Simulation summary

DFT-r2SCAN run on Y5Sc4Mg (space group P2/m) finished: hull distance = 50 meV atom⁻¹, atomization energy per atom = 3.81 eV atom⁻¹, density of states at the Fermi level = 0.88 per eV per atom, bare Sommerfeld coefficient = 20.6 mJ/(mol K²), theoretical density = 3.71 g/cc
DFT-r2SCAN run on MgRh₂Ge₂ (magnesium rhodium germanide) (space group No. 11) finished: hull distance = 73 meV atom⁻¹, atomization energy per atom = 4.58 eV atom⁻¹, density of states at the Fermi level = 0.45 per eV per atom, bare Sommerfeld coefficient = 5.30 mJ/(mol K²), theoretical density = 7.73 g/cc
DFT-r2SCAN run on intermetallic MgIn₂ (space group No. 71) finished: hull distance = 29 meV atom⁻¹, atomization energy per atom = 2.25 eV atom⁻¹, density of states at the Fermi level = 0.37 per eV per atom, bare Sommerfeld coefficient = 2.61 mJ/(mol K²), theoretical density = 5.86 g/cc
DFT-r2SCAN run on MnAsSe (space group No. 31) finished: hull distance = 168 meV atom⁻¹, atomization energy per atom = 3.33 eV atom⁻¹, density of states at the Fermi level = 0.32 per eV per atom, bare Sommerfeld coefficient = 2.25 mJ/(mol K²), theoretical density = 5.63 g/cc